zinc-blende ZnSe in F-43m
functional: r2SCAN, harmonic
ω_upper/ω_lower of the lowest phonon gap (r2SCAN, 1 if none): 1
r2SCAN ZPE: 28.7 meV atom⁻¹
lattice vibrational entropy (r2SCAN, T = 298 K): 72.0 J/(mol K)
expt.: standard entropy = 16.8 cal/(mol K) (298 K)

wurtzite MgS in P63mc
functional: r2SCAN+rVV10, harmonic
ω_upper/ω_lower of the lowest phonon gap (r2SCAN, 1 if none): 1.07
r2SCAN ZPE: 46.5 meV atom⁻¹
lattice vibrational entropy (r2SCAN, T = 298 K): 50.2 J/(mol K)
expt.: MgS (Fm-3m): standard entropy = 50.33 J/(mol K) (298.15 K)